First-principles data

We ran r2SCAN+U+rVV10 on FeHCl4 (P21/m) and found that its EFG tensor eigenvalue Vzz for Fe is -7.05 ×10²¹ V/m², its ηQ(Fe) is 0.69, its EFG tensor eigenvalue Vzz for H is 2.54 ×10²¹ V/m², its ηQ(H) is 0.02, its magnitude of CQ(H) is 0.175 MHz and its frequency of the uppermost H NQR line is 0.132 MHz. We ran r2SCAN+rVV10 on KYHgCl6 (P-31c) and found that its EFG tensor eigenvalue Vzz for Cl is 6.34 ×10²¹ V/m², its ηQ(Cl) is 0.99, its magnitude of CQ(Cl) is 12.5 MHz and its frequency of the uppermost Cl NQR line is 7.21 MHz. We ran r2SCAN meta-GGA on Sc2PtAs (Amm2) and found that its EFG tensor eigenvalue Vzz for As is -7.03 ×10²¹ V/m², its ηQ(As) is 0.24, its magnitude of CQ(As) is 52.9 MHz and its frequency of the uppermost As NQR line is 26.7 MHz. When WO2Cl2 (Pmc21) is calculated with r2SCAN+rVV10, the EFG tensor eigenvalue Vzz for W is 19.2 ×10²¹ V/m², the ηQ(W) is 0.75, the EFG tensor eigenvalue Vzz for Cl is 13.2 ×10²¹ V/m², the ηQ(Cl) is 0.01, the magnitude of CQ(Cl) is 26.1 MHz and the frequency of the uppermost Cl NQR line is 13.1 MHz. When La2RhS (Cmcm) is calculated with r2SCAN+rVV10, the EFG tensor eigenvalue Vzz for Rh is 5.64 ×10²¹ V/m², the ηQ(Rh) is 0.94, the EFG tensor eigenvalue Vzz for S is 0.77 ×10²¹ V/m², the ηQ(S) is 0.69, the magnitude of CQ(S) is 1.29 MHz and the frequency of the uppermost S NQR line is 0.692 MHz. We ran r2SCAN meta-GGA on KRaGdWO6 (F-43m) and found that its EFG tensor eigenvalue Vzz for K is 0.00 ×10²¹ V/m², its EFG tensor eigenvalue Vzz for Ra is 0.00 ×10²¹ V/m², its EFG tensor eigenvalue Vzz for Gd is 0.00 ×10²¹ V/m², its EFG tensor eigenvalue Vzz for W is 0.00 ×10²¹ V/m², its EFG tensor eigenvalue Vzz for O is -1.17 ×10²¹ V/m² and its ηQ(O) is 0.44. We ran r2SCAN meta-GGA on SrMgAg4In2 (R-3m) and found that its EFG tensor eigenvalue Vzz for Sr is -0.61 ×10²¹ V/m², its ηQ(Sr) is 0.00, its magnitude of CQ(Sr) is 4.51 MHz, its frequency of the uppermost Sr NQR line is 0.752 MHz, its EFG tensor eigenvalue Vzz for Mg is 0.25 ×10²¹ V/m² and its ηQ(Mg) is 0.00. We ran r2SCAN meta-GGA on SrPt6Ga4 (P-6m2) and found that its EFG tensor eigenvalue Vzz for Sr is -4.05 ×10²¹ V/m², its ηQ(Sr) is 0.00, its magnitude of CQ(Sr) is 29.9 MHz and its frequency of the uppermost Sr NQR line is 4.98 MHz. When La2MgAlN (P4/mmm) is calculated with r2SCAN meta-GGA, the EFG tensor eigenvalue Vzz for La is -21.2 ×10²¹ V/m², the ηQ(La) is 0.41, the magnitude of CQ(La) is 106 MHz, the frequency of the uppermost La NQR line is 22.3 MHz, the EFG tensor eigenvalue Vzz for Mg is -3.04 ×10²¹ V/m² and the ηQ(Mg) is 0.00. We ran r2SCAN meta-GGA on Sc2HfRu3 (P-3m1) and found that its EFG tensor eigenvalue Vzz for Hf is 0.17 ×10²¹ V/m², its ηQ(Hf) is 0.00, its magnitude of CQ(Hf) is 13.7 MHz and its frequency of the uppermost Hf NQR line is 2.93 MHz. When FrLa2CuS4 (Cmcm) is calculated with r2SCAN+rVV10, the EFG tensor eigenvalue Vzz for Fr is -13.2 ×10²¹ V/m², the ηQ(Fr) is 0.83, the EFG tensor eigenvalue Vzz for La is 1.73 ×10²¹ V/m², the ηQ(La) is 0.10, the magnitude of CQ(La) is 8.63 MHz and the frequency of the uppermost La NQR line is 1.85 MHz. We ran r2SCAN meta-GGA on VCu5Al2 (P4/mmm) and found that its EFG tensor eigenvalue Vzz for V is -0.05 ×10²¹ V/m², its ηQ(V) is 0.00, its magnitude of CQ(V) is 0.068 MHz and its frequency of the uppermost V NQR line is 0.015 MHz. When CaCrOTe2 (C2/m) is calculated with r2SCAN meta-GGA, the EFG tensor eigenvalue Vzz for Ca is -3.25 ×10²¹ V/m², the ηQ(Ca) is 0.97, the magnitude of CQ(Ca) is 3.20 MHz, the frequency of the uppermost Ca NQR line is 0.617 MHz, the EFG tensor eigenvalue Vzz for O is 3.15 ×10²¹ V/m² and the ηQ(O) is 0.04. When Ba2MgTeO6 (Fm-3m) is calculated with r2SCAN meta-GGA, the EFG tensor eigenvalue Vzz for Ba is 0.00 ×10²¹ V/m², the EFG tensor eigenvalue Vzz for Mg is 0.00 ×10²¹ V/m², the EFG tensor eigenvalue Vzz for Te is 0.00 ×10²¹ V/m², the EFG tensor eigenvalue Vzz for O is 11.5 ×10²¹ V/m², the ηQ(O) is 0.00 and the magnitude of CQ(O) is 7.13 MHz. We ran r2SCAN meta-GGA on V2Co3B2 (Cmmm) and found that its EFG tensor eigenvalue Vzz for V is 0.76 ×10²¹ V/m², its ηQ(V) is 0.59, its magnitude of CQ(V) is 0.949 MHz, its frequency of the uppermost V NQR line is 0.196 MHz, its EFG tensor eigenvalue Vzz for B is 0.04 ×10²¹ V/m² and its ηQ(B) is 0.34. When CuCdZnF6 (C2/c) is calculated with r2SCAN+U, the EFG tensor eigenvalue Vzz for Cu is 29.5 ×10²¹ V/m², the ηQ(Cu) is 0.06, the magnitude of CQ(Cu) is 157 MHz, the frequency of the uppermost Cu NQR line is 78.5 MHz, the EFG tensor eigenvalue Vzz for Cd is 4.73 ×10²¹ V/m² and the ηQ(Cd) is 0.22. We ran r2SCAN meta-GGA on ScNi3CuB (P6/mmm) and found that its EFG tensor eigenvalue Vzz for Ni is -3.43 ×10²¹ V/m², its ηQ(Ni) is 0.10, its magnitude of CQ(Ni) is 13.4 MHz, its frequency of the uppermost Ni NQR line is 6.73 MHz, its EFG tensor eigenvalue Vzz for Cu is -4.35 ×10²¹ V/m² and its ηQ(Cu) is 0.00. When Ti2VPt (P42/mmc) is calculated with r2SCAN meta-GGA, the EFG tensor eigenvalue Vzz for Ti is 4.57 ×10²¹ V/m², the ηQ(Ti) is 0.27, the magnitude of CQ(Ti) is 27.3 MHz, the frequency of the uppermost Ti NQR line is 5.81 MHz, the EFG tensor eigenvalue Vzz for V is 0.76 ×10²¹ V/m² and the ηQ(V) is 0.00. When Ta8CN7 (Fm-3m) is calculated with r2SCAN meta-GGA, the EFG tensor eigenvalue Vzz for C is 0.00 ×10²¹ V/m². We ran r2SCAN meta-GGA on Y6C2OSe3 (C2/m) and found that its EFG tensor eigenvalue Vzz for C is -0.18 ×10²¹ V/m², its ηQ(C) is 0.46, its EFG tensor eigenvalue Vzz for O is 0.83 ×10²¹ V/m², its ηQ(O) is 0.60, its magnitude of CQ(O) is 0.515 MHz and its frequency of the uppermost O NQR line is 0.146 MHz. We ran r2SCAN+rVV10 on ThI3Cl (C2/m) and found that its EFG tensor eigenvalue Vzz for Th is -14.4 ×10²¹ V/m², its ηQ(Th) is 0.27, its magnitude of CQ(Th) is 1082 MHz, its frequency of the uppermost Th NQR line is 320 MHz, its EFG tensor eigenvalue Vzz for Cl is 4.83 ×10²¹ V/m² and its ηQ(Cl) is 0.95. We ran r2SCAN meta-GGA on Li3CeY2S6 (C2/m) and found that its EFG tensor eigenvalue Vzz for Y is 1.04 ×10²¹ V/m² and its ηQ(Y) is 0.04. When Ti3Sn (Pm-3n) is calculated with r2SCAN meta-GGA, the EFG tensor eigenvalue Vzz for Ti is -0.67 ×10²¹ V/m², the ηQ(Ti) is 0.00, the magnitude of CQ(Ti) is 3.99 MHz, the frequency of the uppermost Ti NQR line is 0.854 MHz and the EFG tensor eigenvalue Vzz for Sn is 0.00 ×10²¹ V/m². We ran r2SCAN+rVV10 on C22H32CuF2N4O6 (P-1) and found that its EFG tensor eigenvalue Vzz for Cu is -9.09 ×10²¹ V/m², its ηQ(Cu) is 0.14, its magnitude of CQ(Cu) is 48.3 MHz, its frequency of the uppermost Cu NQR line is 24.3 MHz, its EFG tensor eigenvalue Vzz for F is 27.1 ×10²¹ V/m² and its ηQ(F) is 0.18.